HSE06+SOC gives conduction-band electrons in rutile platinum(IV) oxide (space group P42/mnm, No. 136) a Seebeck coefficient at 900 K and a carrier concentration of 1e+18 cm⁻³ of -427 μV K⁻¹, a Seebeck coefficient at 900 K and a carrier concentration of 1e+19 cm⁻³ of -365 μV K⁻¹, a Seebeck coefficient at 900 K and a carrier concentration of 1e+20 cm⁻³ of -217 μV K⁻¹ and a Seebeck coefficient at 900 K and a carrier concentration of 1e+21 cm⁻³ of -152 μV K⁻¹.